Computed values

With DFT-HSE06, we obtain for a tantalum atom occupying a silicon site in O<sub>66.67</sub>Si<sub>33.33</sub> glass (remark: this method failed its lab check; a learned potential made the glass; HSE06 spreads holes too much in silica) a standard deviation over sites of the transition level above valence band (+1/0) of 0.17 eV and a standard deviation over sites of the transition level above valence band (0/-1) of 0.34 eV.